Computed values

Zn₂Ge₂As₃P (C2), electrons
functional: HSE06 + SOC
Seebeck coefficient at 600 K (doping 1e+18 per cm³): -504 μV/K
Seebeck coefficient at 600 K (doping 1e+19 per cm³): -321 μV/K
Seebeck coefficient at 600 K (doping 1e+20 per cm³): -175 μV/K
Seebeck coefficient at 600 K (doping 1e+21 per cm³): -78 μV/K

Zn₀.₅₆Hf₀.₂₄Zr₀.₁₁In₀.₀₉O₁.₄ glass
functional: r2SCAN+rVV10
remark: a learned potential made the glass; this method failed its lab check; its conductivities tend to be low
Allen-Feldman thermal conductivity (600 K): 0.893 W/(m K)

Ba2AuSi (Cmcm)
functional: r2SCAN meta-GGA
electrons per atom (filled shells, Ba 5p): 6.0
band centre from the Fermi level (filled shells, Ba 5p): -14.11 eV
electrons per atom (filled shells, Au 5d): 9.8
band centre from the Fermi level (filled shells, Au 5d): -4.83 eV
electrons per atom (filled shells, Si 3p): 3.5
band centre from the Fermi level (filled shells, Si 3p): -2.03 eV

Ti₃ZrSi₄ (Cm), -2% uniaxial strain along [100]
functional: r2SCAN meta-GGA
lowest optical phonon at the zone centre (negative if imaginary): 157.7 cm⁻¹

Ba2CrZrO6 (I4/mmm)
functional: r2SCAN+U
bulk over shear modulus: 1.59
longitudinal sound speed: 7.00 km/s
transverse sound speed: 4.10 km/s
mean sound speed: 4.54 km/s
Debye temperature: 570 K
minimum lattice thermal conductivity: 1.5 W/(m K)

Pd₃RhHf₈ (P4/mmm)
functional: r2SCAN meta-GGA
states at Fermi level with spin-orbit coupling: 0.65 per eV per atom

Mn₂CeGe₄O₁₂ (P4/nbm)
functional: r2SCAN+U
formation energy: -2.25 eV/atom

magnesium cyanamide (MgCN₂) (R3̄m)
functional: r2SCAN+rVV10
static dielectric constant: 7.8

In₂Pd₄SrBa (P6̄m2)
functional: r2SCAN meta-GGA
interband ε2 (0.5 eV): 49
interband ε2 (0.75 eV): 17
interband ε2 (1 eV): 9.1
interband ε2 (1.25 eV): 5.8
interband ε2 (1.5 eV): 4.5
interband ε2 (2 eV): 7.4

Al₄Ag (I4/mmm)
functional: r2SCAN meta-GGA
states at the Fermi level: 0.35 per eV per atom

Cu₂NiCo (P6̄m2), (112̄0) surface, 3.7 Å film
functional: PBEsol+DMFT
largest lasting moment of a d shell in the paramagnet: 1.752 μB
largest instantaneous moment of a d shell: 1.901 μB

Rb2AuGaH6 (Cm)
functional: r2SCAN meta-GGA
formation energy: -0.25 eV/atom